First-principles data

At the r2SCAN level, tin tungstate(100) surface (space group P21/c) shows an adsorption energy (E_ads) of H2O of -0.66 eV.